PbGeS2 (space group Pmn2_1) | r2SCAN+rVV10 | shear modulus: 23 GPa | elastic modulus (E): 56 GPa
rubidium calcium manganese fluoride Rb4CaMn3F12 (space group Im-3m) | HSE06 hybrid DFT | calculated Eg: 5.3 eV
vanadium(III) oxyfluoride (space group P2_1) | HSE06 hybrid DFT | calculated Eg: 2.3 eV
CeGdSbI2 (space group P3m1) | r2SCAN+rVV10 | size of the spin moment per cerium atom with spin-orbit interaction included: 1.08 Bohr magnetons | size of the spin moment per gadolinium atom with spin-orbit interaction included: 7.08 Bohr magnetons
BaSr2Au2 (space group P21/m) | r2SCAN meta-GGA | second-order elastic constant C44: 13.9 GPa | second-order elastic constant C55: 10.7 GPa | second-order elastic constant C66: 18.7 GPa | second-order elastic constant C15: -2.6 GPa | second-order elastic constant C25: 1.7 GPa | second-order elastic constant C35: -4.6 GPa
dipotassium manganese tetrafluoride (space group I4/mmm) | r2SCAN0 | maximum local spin moment: 4.660 Bohr magnetons [measured: ordered moment = 4.54 μB (K2NiF4 type, single crystal, for Mn, 4.2 K, neutron scattering)]
RuPtAl2 (space group P4/mmm) | GGA-PBEsol | wavenumber of the lowest-lying optical phonon at the Brillouin zone centre (negative if imaginary): 134.5 cm⁻¹ | basal-plane ρe-ph at 300 K: 2.968 μΩ cm | e-ph resistivity at 300 K (I ∥ c): 4.086 μΩ cm | electron-phonon coupling strength λ: 0.080 | mean free path le of conduction electrons at 300 K: 70.04 nm
CsPbF5 (space group Imma) | r2SCAN meta-GGA | ΔE_hull: 8 meV/atom | cohesion energy: 3.57 eV/atom | mass density: 4.73 g/cm³ | ΔHf (incl. SOC): -2.402 eV/atom
Cu4Au3Ga2 intermetallic (space group C2/m) | r2SCAN meta-GGA | distance between the nearest copper and gallium atoms: 2.51 Å | distance between the nearest gold and gallium atoms: 2.59 Å
Sc2SeS2 (space group Immm), Cl on S's site, in the growth that favours it most | r2SCAN with HSE06 band edges | defect formation energy with EF halfway between the VBM and CBM: -0.23 eV
HfSnSi2O7 (space group C2), O vacancy, site 4c at 0.14 0.19 0.26 | r2SCAN with HSE06 band edges | ZPL energy for hole capture by the +1 charge state: 2.17 eV | reorganisation energy λ for hole capture by a centre of charge +1: 1.86 eV | mean phonon energy ħω for hole capture at q = +1: 41 meV | lower limit of the Huang-Rhys parameter for hole capture at q = +1: 45.6 | classical energy barrier for hole capture by multiphonon emission at charge +1: 0.01 eV
Hf5C4O (space group R-3m) | GGA-PBEsol | atomic volume: 12 Å^3/atom
Sr3SnAs4 (space group Pnma), Te on As's site, site 4c at 0.02 0.25 0.39 | r2SCAN+rVV10 with HSE06 band edges (remark: further charges may be stable) | no. of unpaired electrons for defect charge +1: 0.00 | no. of unpaired electrons for defect charge 0: 1
rhodium indium telluride Rh2InTe (space group P2_1/c) | r2SCAN meta-GGA | Te 5s orbital occupancy per atom: 1.7 | occupied Te 5s band center relative to the Fermi level: -12.85 eV | Te 5p orbital occupancy per atom: 3.8 | occupied Te 5p band center relative to the Fermi level: -5.03 eV
Ge3TeSe2 (space group P3m1), F on Se's site, site 1c at 2/3 1/3 0.12, in the growth that favours it most | r2SCAN+rVV10 with HSE06 band edges (remark: further charges may be stable) | E_form at the VBM (q = +1): 0.97 eV | E_form at the VBM (q = 0): 1.58 eV | E_form at the VBM (q = -1): 2.03 eV
I4/mmm Ca2ZnN2(001) on Fd-3m Y2Ti2O7(100) | r2SCAN+rVV10 | W_sep: 1.17 J/m² | minimum atom–atom distance between film and substrate: 1.98 Å | potential step due to the interface dipole: -2.45 eV
nickel silicide Ni8Si (space group I4/mmm), neutral V_Ni (next to 11 Ni and 1 Si), 27-atom cell, Ni-rich growth conditions | r2SCAN meta-GGA | formation enthalpy: 1.7 eV
strontium calcium magnesium bromide SrCa2MgBr8 (space group P2/m) | r2SCAN+rVV10 | calculated minimum direct energy gap: 4.73 eV
AuAl intermetallic (space group P6/mmm) | GGA-PBEsol | wavenumber of the lowest-lying optical phonon at the Brillouin zone centre (negative if imaginary): -69.45 cm⁻¹
C14H18Ag2Cl4N2 (space group C2/m) | SevenNet-l3i5+D3(BJ) (machine-learned potential) (remark: doubtful: it relaxed to a cell whose proportions differ from the given one's by over 8%) | atomic volume: 10 Å^3/atom
Cs4BaP6O18 (space group P31c) | r2SCAN meta-GGA | calculated Eg: 5.9 eV
zinc indium aluminum selenide ZnInAlSe4 (space group I-4) | r2SCAN+rVV10 shifted to the HSE06 gap | calculated onset–gap separation (E_onset − E_gap): 0.06 eV | photon energy at which the direct absorption coefficient reaches 10 μm⁻¹: 3.39 eV | absorption coefficient at 589 nm from direct transitions: 0.00 per μm | ideal solar cell efficiency η (thickness L = 0.5 μm, direct absorption): 13.6 %
copper platinum sulfide CuPt2S4 (space group P2/m), Cl_S, Wyckoff site 2m, x = 0.25, y = 0, z = 0.76 | r2SCAN with HSE06 band edges | transition level ε(0/+1) measured from the VBM: 0.85 eV | transition level ε(0/+1) measured down from the CBM: 0.06 eV
rubidium calcium copper hydride RbCaCuH4 (space group P2_1/m) | r2SCAN shifted to the HSE06 gap | photon energy at which the direct absorption coefficient reaches 1 μm⁻¹: 3.80 eV | calculated onset–gap separation (E_onset − E_gap): 0.09 eV | photon energy at which the direct absorption coefficient reaches 10 μm⁻¹: 4.17 eV | absorption coefficient at 589 nm from direct transitions: 0.00 per μm | ideal solar cell efficiency η (thickness L = 0.5 μm, direct absorption): 0.3 %